CaZn11Si (C2/m)
functional: r²SCAN
product of resistivity and electron mean free path along the least favourable axis: 19.6 ×10⁻¹⁶ Ω m²

wurtzite GaN (P63mc), Si(Ga)-In(Ga) complex
functional: r²SCAN
minimum computed energy of the pair at 4.5 Å relative to the pair at its shortest separation (total charge +1): 0.10 eV